Calculated properties

## S2 Sc2 Se1 (Immm, #71)
r²SCAN results
remark: without LO-TO splitting
highest phonon wavenumber at q = 0 (without LO–TO splitting): 327 1/cm

## Al4 La3 Pt4 (Immm, #71)
r²SCAN results
nearest-neighbour bond length d(Pt–Al): 2.61 Å
nearest-neighbour bond length d(La–Pt): 2.96 Å